At the r2SCAN level, monoclinic Cu1 F5 Hg1 in #12 (remark: other calculations of this phase find no net moment) shows a net moment of 1.67 μB/formula unit.
At the PBEsol level, cubic N64 Ta63 V1 in #225 shows a total spin moment of 0.00 μB/formula unit.
According to PBEsol, Fe2Pd8Co in C2/m (remark: another spin order may be lower) has a M_tot per f.u. of 10.82 μB.
According to r2SCAN, Hg6(PF6)Te4F3 in P3m1 has a total spin moment of 0.00 μB/formula unit.
At the r2SCAN level, cubic Al3 Mg1 Zr12 in #229 shows a net moment per formula unit of 0.00 μB.
According to r2SCAN, TbCuS2 in P21/c (remark: 4f moments left out) has a M_tot per f.u. of 0.00 μB.
At the r²SCAN+rVV10 level, monoclinic Br10 Re3 Tl1 in #12 shows a total magnetic moment of 0.00 μB/formula unit.
According to HSE06, GaSnTaO6 in P42nm has a total spin moment of 0.00 μB per formula unit.
According to revTPSS, orthorhombic Cu1 La4 O8 Pt1 in #65 has a total magnetic moment of 0.00 μB/formula unit.
According to PBEsol, tetragonal Al6 Mn1 Sr1 in #123 (remark: another spin order may be lower) has a net magnetic moment of 2.53 μB per formula unit.
According to r2SCAN, orthorhombic N4 O1 Ti5 in #71 has a magnetic moment per formula unit of 0.00 μB.
According to r2SCAN, orthorhombic Fe2 K1 O4 Rb2 in #63 (remark: another spin order may be lower) has a net magnetic moment of 1.00 μB/formula unit.
At the r2SCAN level, rhombohedral F7 Tl1 W1 in #146 shows a net magnetic moment of 0.00 μB per formula unit.
At the r2SCAN level, cubic Co4 Gd3 Sn13 in #223 shows a magnetic moment of 0.00 μB per formula unit.
At the r²SCAN+rVV10 level, rhombohedral Ca3 S4 Sn1 in #160 shows a magnetic moment of 0.00 μB per formula unit.
According to HSE12, rhombohedral Hg1 Mn4 S1 Te4 in #160 (remark: not the ground state) has a magnetic moment of 20.0 μB/formula unit.
According to PBEsol, hexagonal Mo4 P5 Pd1 in #194 has a magnetic moment of 0.00 μB per formula unit.
According to r2SCAN, ScMg5Cu3 in C222 has a total spin moment per formula unit of 0.00 μB.
According to r2SCAN, Ac2NPo in P4/nmm has a total magnetic moment of 0.00 μB/formula unit.
According to PBE+rVV10L, L10 FePt in P4/mmm has a total spin moment of 3.26 μB per formula unit.
According to r2SCAN, cubic Ba1 Gd2 O4 in #227 has a net magnetic moment of 0.00 μB per formula unit.
At the r2SCAN level, NiAs-type PtSn in P63/mmc shows a M_tot per f.u. of 0.00 μB.
At the r²SCAN+rVV10 level, YMoN3 in C2/c shows a net moment per formula unit of 0.00 μB.
At the r²SCAN+D4 level, rhombohedral O11 Ta2 W2 in #166 shows a total spin moment per formula unit of 0.00 μB.
At the r2SCAN level, orthorhombic Ge2 N3 Na1 in #36 shows a total spin moment per formula unit of 0.00 μB.
According to PBE+U, thortveitite-type manganese pyrovanadate has a total spin moment per formula unit of 10.00 μB.
At the PBEsol level, orthorhombic Ni2 Pd2 Pt3 in #42 (remark: another spin order may be lower) shows a total magnetic moment per formula unit of 1.86 μB.
According to r²SCAN+rVV10, monoclinic Bi3 La1 O12 Ti3 in #7 has a total magnetic moment per formula unit of 0.00 μB.
At the r²SCAN+rVV10 level, tetragonal Pb5 Se1 Te4 in #139 shows a total magnetic moment per formula unit of 0.00 μB.
According to r²SCAN+rVV10, rhombohedral Ca2 S1 Te1 in #160 has a magnetic moment per formula unit of 0.00 μB.
At the r2SCAN level, Lu4Sn3O12 in P-1 shows a magnetic moment of 0.00 μB per formula unit.
At the vdW-DF3-opt2 level, rhombohedral Sb2 Sn1 Te4 in #166 shows a magnetic moment per formula unit of 0.00 μB.